Computed values

Ni$_{3}$Ge$_{2}$ in R-3m, No. 166, (10-11)-oriented surface, 8.3 Å slab; r²SCAN; calculated band gap: 0.0 eV
rhombohedral S in R-3; BEEF-vdW; calculated band gap: 2.3 eV [expt.: S (Fddd): band gap = 2.65 eV (298 K)]